Calculated properties

## film of CuRe on amorphous ZrO2
r2SCAN with HSE06 band edges results
remark: a learned potential made the glass; doubtful
barrier height Φ_Bp: 3.744 eV

## FrEuCl3 (I4/mcm)
r2SCAN+rVV10 results
electron DOS mass m_de: 0.23 m₀
N_C (300 K): 2.8e+18 cm⁻³
energy of the next same-spin conduction band above the lowest conduction band: 0.26 eV
separation between the spin-up and spin-down conduction band minima: 0.11 eV
effective mass of holes: 16 m₀
hole density-of-states effective mass: 14 m₀

## barium zinc diphosphate (P-1), Cl_{O}, Wyckoff position 2i (0.3, 0.65, 0.43)
r2SCAN with HSE06 band edges results
transition level ε(-/+) measured from the VBM: 4.42 eV
transition level ε(-/+) measured down from the CBM: 2.09 eV

## LiBeN (P21/c), C_{N}, growth conditions giving the lowest defect formation energy
r2SCAN with HSE06 band edges results
E_f(q = 0, E_F = E_VBM): 1.88 eV
E_f(q = -1, E_F = E_VBM): 3.95 eV